Simulation summary

We ran LDA on TaAl₂ (P6/mmm, #191) and found that its unit cell volume is 46.70 Å³ and its number of formula units Z is 1. When In₃GaSe₃S (R3m, #160) is calculated with rev-vdW-DF2, the unit cell volume (hexagonal axes, 24 atoms) is 667.0 Å³. We ran HSE06 on fluorite CdF₂ (Fm3̄m, #225) and found that its unit cell volume is 158.9 Å³ and its number of atoms in the cell is 12. When PdAuIn₄ (P4/mmm, #123) is calculated with PBEsol, the unit cell volume (6 atoms) is 133.3 Å³.